Q: What does DFT-r2SCAN give for monoclinic V2MoCr8 (C2/m)?
A: The magnetic moment is 0.00 μB per formula unit.

Task: estimate the r2SCAN0 result for hexagonal LiCl (lithium chloride) (P63/mmc).
Answer: magnetic moment 0.00 μB per formula unit

Q: What does DFT-r2SCAN give for SrIrP (P213)?
A: The magnetic moment is 0.00 μB per formula unit.

Q: What does DFT-r2SCAN give for cubic Cu2In3Sn (Pn-3m)?
A: The magnetic moment is 0.00 μB per formula unit.

Q: What does r2SCAN+rVV10 give for cubic Rb2CuSbCl6 (Fm-3m)?
A: The magnetic moment is 0.00 μB per formula unit.

Q: What does DFT-PBEsol give for rhombohedral YbFe2O4 (R-3m) (remark: doubtful)?
A: The magnetic moment is 7.62 μB per formula unit.

Q: What does PBE+D3 give for monoclinic Eu2O2(SO4) (europium oxysulfate) (C2/c)?
A: The magnetic moment is 12.00 μB per formula unit.

Q: What does DFT-r2SCAN give for alpha-cristobalite BeF2 (P41212)?
A: The magnetic moment is 0.00 μB per formula unit.

Task: estimate the DFT-HSE06 result for orthorhombic RuIrCo4 (Amm2) (remark: another spin order may be lower).
Answer: magnetic moment 8.97 μB per formula unit

Task: estimate the r2SCAN+U result for triclinic Ca6La2Mn7CrO24 (P-1).
Answer: magnetic moment 19.00 μB per formula unit

Task: estimate the DFT-r2SCAN result for rhombohedral Ta3Al2C2 (R-3m).
Answer: magnetic moment 0.00 μB per formula unit

Task: estimate the r2SCAN+U result for orthorhombic CdMnV2O6 (Amm2).
Answer: magnetic moment 7.0 μB per formula unit

Task: estimate the DFT-r2SCAN result for trigonal Nb3Mn8Ru (P3m1).
Answer: magnetic moment 0.00 μB per formula unit

Task: estimate the DFT-r2SCAN result for hexagonal PbTi3N2 (P63/mmc).
Answer: magnetic moment 0.00 μB per formula unit

Q: What does DFT-r2SCAN give for orthorhombic MnHf2TaN5 (Cmc21)?
A: The magnetic moment is 0.00 μB per formula unit.

Q: What does r2SCAN+U give for tetragonal BaCuO2 (barium cuprate) (I41/amd)?
A: The magnetic moment is 0.00 μB per formula unit.